First-principles data

MnCrSe2 (C2/m, No. 12); r2SCAN, at 300 K with vibrations; V(300 K) from r2SCAN with phonon contributions: 20.13 Å³ per atom